Simulation summary

We ran r2SCAN+U on ZnMnIn2O6 (R3) and found that its ⟨μ_spin(Mn)⟩ including induced moments is 3 μ_B.

We ran r2SCAN+U on PbEuBr4 (R-3m) and found that its ⟨μ_spin(Eu)⟩ including induced moments is 6.97 μ_B.

We ran r2SCAN on CoGe₁₃PSi₁₇ (P1) and found that its ⟨μ_spin(Co)⟩ including induced moments is 1.72 μ_B.

We ran r2SCAN on NiCu3 (Cmmm) and found that its ⟨μ_spin(Ni)⟩ including induced moments is 0.31 μ_B.

We ran r2SCAN on GaMoPt₆ (P4/mmm) and found that its ⟨μ_spin(Mo)⟩ including induced moments is 1.2 μ_B.

We ran r2SCAN+U+rVV10 on CoSb2S2O4F12 (P-1) and found that its ⟨μ_spin(Co)⟩ including induced moments is 3 μ_B.

We ran r2SCAN on C₂FeN₇Sr₆ (P2₁2₁2) (remark: With all its spins parallel, the crystal lies 50 meV per spin above this order in r2SCAN, which is far more than in the model. So its spins don't follow the model, and none of these values can be relied on) and found that its ⟨μ_spin(Fe)⟩ including induced moments is 2.99 μ_B.

We ran r2SCAN on Fr₂MnTe₂ (Ibam) and found that its ⟨μ_spin(Mn)⟩ including induced moments is 4.89 μ_B.

We ran r2SCAN on Sr2CuO2F2 (I4/mmm) and found that its ⟨μ_spin(Cu)⟩ including induced moments is 0.61 μ_B.

We ran r2SCAN+U on RbKEu2Bi2 (P4mm) and found that its ⟨μ_spin(Eu)⟩ including induced moments is 6.96 μ_B.

When Rb₂Co(H₂P₂O₇)₂·2H₂O (P1̄) is calculated with r2SCAN+U, the ⟨μ_spin(Co)⟩ including induced moments is 3 μ_B.

We ran r2SCAN on NbO₆Sr₂Zr (P4/mmm) and found that its ⟨μ_spin(Nb)⟩ including induced moments is 0.56 μ_B.

We ran r2SCAN+U on CrMoO₄ (I4₁md) and found that its ⟨μ_spin(Cr)⟩ including induced moments is 3 μ_B and its ⟨μ_spin(Mo)⟩ including induced moments is 1 μ_B.

When Mg5TiIn2 (Amm2) is calculated with r2SCAN, the ⟨μ_spin(Ti)⟩ including induced moments is 1.95 μ_B.

We ran r2SCAN on GdO₆RuSr₂ (I4/m) and found that its ⟨μ_spin(Gd)⟩ including induced moments is 6.95 μ_B and its ⟨μ_spin(Ru)⟩ including induced moments is 2.88 μ_B.

When As₂CoO₆ (P3̄1m) is calculated with r2SCAN+U, the ⟨μ_spin(Co)⟩ including induced moments is 3 μ_B.

We ran r2SCAN+U on EuFr₂I₆Na (Fm3̄m) and found that its ⟨μ_spin(Eu)⟩ including induced moments is 6.04 μ_B.

When GaSe₃V (Pnma) is calculated with r2SCAN, the ⟨μ_spin(V)⟩ including induced moments is 2 μ_B.

We ran r2SCAN+U on cubic cesium europium chloride and found that its ⟨μ_spin(Eu)⟩ including induced moments is 6.97 μ_B.

We ran r2SCAN on NbO₇Si₂Sr (C2) and found that its ⟨μ_spin(Nb)⟩ including induced moments is 1 μ_B.

When Ba3Lu2OsO9 (P-3m1) is calculated with r2SCAN, the ⟨μ_spin(Os)⟩ including induced moments is 1.97 μ_B.

We ran r2SCAN on CoLa₂NPd (P4/mmm) and found that its ⟨μ_spin(Co)⟩ including induced moments is 1.15 μ_B.

When BMnZn (Cmcm) is calculated with r2SCAN (remark: With all its spins parallel, the crystal lies 111 meV per spin above this order in r2SCAN, which is far less than in the model. So its spins don't follow the model, and none of these values can be relied on), the ⟨μ_spin(Mn)⟩ including induced moments is 2.95 μ_B.

We ran r2SCAN+U+rVV10 on AgBr₈Fe₂K (P3̄) and found that its ⟨μ_spin(Fe)⟩ including induced moments is 5 μ_B.

When LiY2Ti2O5S2 (Immm) is calculated with r2SCAN, the ⟨μ_spin(Ti)⟩ including induced moments is 0.40 μ_B.

We ran r2SCAN+U+rVV10 on CoBr₂·4H₂O (P2₁/c) and found that its ⟨μ_spin(Co)⟩ including induced moments is 3 μ_B.

When spinel calcium chromite is calculated with r2SCAN+U, the ⟨μ_spin(Cr)⟩ including induced moments is 3 μ_B.

We ran r2SCAN on RhRuO4 (Cmmm) (remark: The state that began with all its spins parallel has lost its moments, and lies 13 meV per spin above this order in r2SCAN, which is far less than parallel spins do in the model. So its spins don't follow the model, and none of these values can be relied on) and found that its ⟨μ_spin(Ru)⟩ including induced moments is 0.39 μ_B.

When CeI₈Mn₂ (C2/m) is calculated with r2SCAN+U+rVV10, the ⟨μ_spin(Mn)⟩ including induced moments is 5 μ_B.

We ran r2SCAN+U on MnO₁₂P₄ (P2₁) and found that its ⟨μ_spin(Mn)⟩ including induced moments is 3 μ_B.

When Rb3Co2F9 (C2) is calculated with r2SCAN+U, the ⟨μ_spin(Co)⟩ including induced moments is 4 μ_B.

When CrF₁₁Sn₂ (Iba2) is calculated with r2SCAN+U, the ⟨μ_spin(Cr)⟩ including induced moments is 3 μ_B.